Simulation summary

When zinc blende NbN is calculated with PET-OMat-S (machine-learned potential), the cell volume (8 atoms) is 109.8 Å³.
We ran r2SCAN+D4 on Tl<sub>2</sub>Ba<sub>2</sub>CaCu<sub>2</sub>O<sub>8</sub> (I4/mmm) and found that its cell volume (Z = 2) is 439.5 Å³.
When Cs<sub>2</sub>Ag<sub>2</sub>CaBr<sub>6</sub> (C2/m) is calculated with r2SCAN+rVV10, the cell volume is 769.6 Å³ and the number of atoms in the cell is 22.
When Na<sub>2</sub>Se<sub>2</sub>O<sub>7</sub> (P-1) is calculated with DFT (r2SCAN), the cell volume (Z = 2) is 308.0 Å³.
When zinc blende PbTe (F-43m) is calculated with r2SCAN+D3(BJ), the cell volume is 379.5 Å³ and the number of atoms in the cell is 8.
When SnZnS2 (Pm) is calculated with rVV10, the cell volume is 103.8 Å³, the number of atoms in the cell is 4 and the volume per atom is 25.96 Å³.
We ran DFT (r2SCAN) on TaVMn<sub>2</sub> (Fm-3m) and found that its cell volume (Z = 4) is 206.7 Å³.
We ran DFT (r2SCAN) on cubic spinel NiCo<sub>2</sub>O<sub>4</sub> and found that its cell volume (56 atoms) is 515.6 Å³ and its volume per atom is 9.207 Å³.
We ran DFT (r2SCAN) on SrMg<sub>2</sub>InSn (Fmm2) and found that its cell volume (Z = 4) is 558.8 Å³.
When Au<sub>9</sub>InSn<sub>2</sub> (P-6m2) is calculated with DFT-PBEsol, the cell volume (Z = 1) is 246.5 Å³.
We ran r2SCAN+rVV10 on YCuI (P-3m1) and found that its cell volume (6 atoms) is 164.6 Å³.
When TaRuCoPt (Pmmm) is calculated with DFT-PBEsol, the cell volume (4 atoms) is 54.93 Å³ and the volume per atom is 13.73 Å³.